DFT-r2SCAN predicts that RhAgF$_4$ (Cmmm, No. 65) has a unit-cell volume (Z = 2) of 176.6 Å³.
DFT-PBEsol gives Sn$_3$Si (I$\bar{4}$2d, No. 122) a unit-cell volume (16 atoms) of 384.7 Å³.
r2SCAN+rVV10 predicts that GaIn$_7$As$_8$ (F$\bar{4}$3m, No. 216) has a unit-cell volume of 1753 Å³ and a number of atoms in the cell of 64.
DFT-r2SCAN predicts that SnAl$_3$Ru$_4$Fe$_4$Ta$_4$ (P$\bar{4}$3m, No. 215) has a unit-cell volume (16 atoms) of 225.8 Å³.
DFT-r2SCAN gives PtLa$_2$O$_2$ (P$\bar{3}$m1, No. 164) a unit-cell volume (Z = 1) of 100.9 Å³.
DFT-PBEsol gives Al5InAs4Sb2 (C222) a unit-cell volume (24 atoms) of 618.7 Å³.
DFT-r2SCAN predicts that SnAl$_2$Pd$_5$Ca$_2$ (P4/mbm, No. 127) has a unit-cell volume (20 atoms) of 365.8 Å³ and a volume per atom of 18.29 Å³.
DFT-PBEsol predicts that NbTaLi$_2$O$_6$ (C2, No. 5) has a unit-cell volume of 238.2 Å³, a number of atoms in the cell of 20 and a volume per atom of 11.91 Å³.
PET-OMAD-S (machine-learned potential) predicts that hexagonal LaCl$_3$ has a unit-cell volume of 218.5 Å³ and a number of formula units Z of 2.
AM05 predicts that ZnScZr2 (P4mm) has a unit-cell volume of 81.30 Å³ and a number of atoms in the cell of 4.
r2SCAN+rVV10 predicts that RaHI (P4/nmm) has a unit-cell volume (6 atoms) of 184.7 Å³.
SevenNet-l3i5 (machine-learned potential) predicts that Ni$_3$Pt$_2$Fe$_3$ (P$\bar{4}$m2, No. 115) has a unit-cell volume (Z = 1) of 98.39 Å³.